Cu1 Mg1 Ni2 O4 (I4/mcm) by DFT-HSE06 -> total spin moment 0.00 μB/formula unit